Simulation summary

Crystal	Symmetry	Theory	Result
Mn1 Sc1 Se3	R3̄	r2SCAN	unit cell volume (hexagonal axes) 679.2 Å³; number of atoms in the cell 30
As2 Cd1 K4	R3̄m	r²SCAN+rVV10	cell volume V (hexagonal axes) 789.4 Å³; number of atoms in the cell 21
As1 Cl4 F1 Fr2 O1	I4mm	HSE06	unit cell volume (Z = 2) 554.5 Å³
Bi1 Cu1 Pd4	C2/m	r2SCAN	cell volume V 192.0 Å³; number of formula units Z 2; volume per atom 16.00 Å³
Cl11 Fe2 Fr7	C2/m	r²SCAN+U+rVV10	volume of the unit cell (Z = 2) 1325 Å³
C1 Cl2 Ga2	P3̄m1	LDA	conventional cell volume (Z = 1) 76.42 Å³; volume per atom 15.28 Å³
LaNbO3	P21	r2SCAN	volume of the conventional unit cell (Z = 4) 282.4 Å³; volume per atom 14.12 Å³
C12H32CuF2N4O4	P-1	r²SCAN+rVV10	unit cell volume 417.4 Å³; number of atoms in the cell 55
As2 Ga2 In1 P1	P3m1	PBE	volume of the unit cell (Z = 1) 148.0 Å³; volume per atom 24.66 Å³
Hf1 N2 O1 Si1	Cc	LDA	volume of the conventional unit cell (Z = 4) 295.9 Å³; volume per atom 14.79 Å³
Pd5 Si1 Zr1	P4/mmm	r2SCAN	cell volume V (Z = 1) 109.7 Å³; volume per atom 15.67 Å³
Al2 Fe2 Ir2 Mn1 Ti1	Fmm2	PET-OMat-S (machine-learned potential)	volume of the unit cell 831.5 Å³; number of atoms in the cell 64